Computed values

formula, symmetry, system, functional, remark, result, experimental value
tetragonal CrMn2Ni, P4/mmm, +0.75% axial strain in the [100] direction, LAK, -, density of states within about 0.2 eV of the Fermi level 1.134 states/eV per atom; mean Fermi velocity 2.043 10⁵ m/s; spin polarisation near the Fermi level 5.63 %; largest spin moment on one atom 3.611 μB, -
rhombohedral ordered WTe0.25S1.75, R3m, -, r²SCAN+D4, -, "barrier to sliding 1.42 meV/Å²; barrier to sliding, at the harder gap if there are two 1.42 meV/Å²", -
LaSiP3, P21/c, -, r2SCAN, -, energy above hull 5 meV/atom; cohesive energy 4.62 eV/atom; density 3.90 g/cm³, -
trigonal In2O9Sc4, P-3c1, -, r²SCAN+rVV10, -, formation energy -3.20 eV/atom, -
trigonal HfS3TeZr, P-3m1, "neutral S-on-Hf antisite defect, cell size N_atoms = 36", rVV10, -, density of states within about 0.4 eV of the Fermi level 0.318 states/eV per atom, -
orthorhombic In3La2Zn, Pmm2, -, r2SCAN, -, states at the Fermi level per eV per atom of its element (La 5d) 1.11; states at the Fermi level per eV per atom of its element (La 4f) 0.078; states at the Fermi level per eV per atom of its element (Zn 3d) 0.011; states at the Fermi level per eV per atom of its element (In 5s) 0.012; states at the Fermi level per eV per atom of its element (In 5p) 0.27, -
trigonal LaSb2SrZn2, P-3m1, -, r2SCAN, doubtful, "Drude plasma energy (along c) 3.317 eV; resistivity times mean free path, ρλ (along c) 20.18 10⁻¹⁶ Ω m²", -
NbFeSb(100)/Rh2S3(100) junction, -, -, r²SCAN+rVV10, -, work of separation 2.77 J/m²; shortest distance across 2.27 Å; interface dipole -1.30 eV, -
C12Na, -, two-dimensional crystal, PBEsol, -, density of states within about 0.2 eV of the Fermi level 0.200 states/eV per atom, -
rhombohedral Cl6GeLi2Pb, R3, -, MACE-MPA-0 (machine-learned potential), -, lowest optical phonon at the zone centre (negative if imaginary) 47.93 cm⁻¹, -
Hf4CoP, P4/mcc, on the lattice of Nb4CoP, r2SCAN, -, mean distance to the nearest neighbour 2.555 Å; mean distance from the Hf site to its 15 nearest neighbours 2.988 Å, -
tetragonal As4S8Si, I-4, -, r2SCAN, -, electronic permittivity by r2SCAN 5.37, -
tetragonal GaIr2U2, P4/mbm, -, rMS-RPBEl, -, density of states within about 0.2 eV of the Fermi level 1.730 states/eV per atom; spin polarisation near the Fermi level 25.57 %; largest spin moment on one atom 0.253 μB, -
orthorhombic In2O3, Cmc21, -, r2SCAN, -, calculated band gap 1.67 eV, "In2O3 (Ia-3): band gap 2.6 eV (298 K, indirect)"
tetragonal Cl4NRe, I4, -, r²SCAN+rVV10, -, bulk over shear modulus 1.45; longitudinal sound speed 2.78 km/s; transverse sound speed 1.67 km/s; mean sound speed 1.84 km/s; Debye temperature 194 K; minimum lattice thermal conductivity 0.43 W/(m K), -
monoclinic Cu2Ga5Sc5, C2/m, -, r2SCAN, -, mean interband ε2 from 800 to 2500 nm 30, -
HfPd6Cu, P4/mmm, -, r2SCAN, -, calculated band gap 0.00 eV, -
hexagonal NiSn, P63/mmc, +0.75% axial strain in the [0001] direction, HSE06, -, lowest optical phonon at the zone centre (negative if imaginary) 135.0 cm⁻¹, -
CrNiPd3, C2/c, -, r2SCAN, -, magnetic moment 0.00 μB/atom, -
trigonal CeF6NiRb, P-31c, -, r²SCAN+U, -, field gradient Vzz (Rb) -2.03 ×10²¹ V/m²; field gradient's asymmetry (Rb) 0.00; quadrupole coupling size (Rb) 6.54 MHz; highest NQR line (Rb) 3.27 MHz; field gradient Vzz (Ni) 0.166 ×10²¹ V/m²; field gradient's asymmetry (Ni) 0.00, -
BaTiSi3O9, P-6c2, -, vdW-DF-cx, -, formation energy -3.03 eV/atom, -
RbH(100) grown on tetragonal GeO2(100), -, -, r²SCAN+rVV10 with HSE06 band edges, -, valence offset (film less substrate) 3.65 eV; conduction offset (film less substrate) 3.80 eV, -
monoclinic As2MgNi3, C2/m, -, r2SCAN, -, resistivity times mean free path along worst axis 21.8 ×10⁻¹⁶ Ω m², -
tetragonal NVW, P4/nmm, -, r2SCAN, -, colour CIELAB (L*) 78; colour CIELAB (a*) -1; colour CIELAB (b*) -2; colour CIELAB (C*) 2, -
Ga2AlB2As5, R3m, R3m order with 20% unlike pairs, HSE06, -, calculated band gap 1.05 eV, -
tetragonal AlLaZn3, I4mm, -, SCAN+rVV10, -, density of states within about 0.2 eV of the Fermi level 0.395 states/eV per atom, -
tetragonal Co4Si7Zr4, I4/mmm, "neutral vacancy on the Zr sublattice, Wyckoff 8i, x = 0.2, y = 0, z = 0, zirconium-rich growth", r2SCAN, -, formation energy 3.72 eV, -
orthorhombic C2GaNb5, Immm, -, r2SCAN, -, calculated band gap 0.00 eV, -
Zr6MnAg, I4/mmm, -, r2SCAN, -, states at the Fermi level per eV per atom of its element (Zr 4d) 0.89; states at the Fermi level per eV per atom of its element (Mn 3d) 0.68; states at the Fermi level per eV per atom of its element (Ag 4d) 0.048, -
monoclinic GaMg, C2/m, -, r2SCAN, -, unscreened plasma energy of free electrons 7.69 eV; least unscreened plasma energy over polarisations 6.89 eV; lowest plasmon 13.07 eV; plasmonic quality −ε1/ε2 at 633 nm 1.3; sunlight absorbed by an opaque piece 17 %; daylight through a 10 nm film 15 %, -
Rb2CdVCl6, Fm-3m, -, r²SCAN+U+rVV10, -, electron density of states mass 0.72 m_e; effective density of conduction states at 300 K 1.5e+19 per cm³; distance to the next conduction band of its spin 0.12 eV; hole mass 5.1 m_e; hole density of states mass 5.5 m_e; effective density of valence states at 300 K 3.2e+20 per cm³, -
rhombohedral Al3GaMg2O8, R-3m, -, r2SCAN, -, formation energy -3.03 eV/atom, -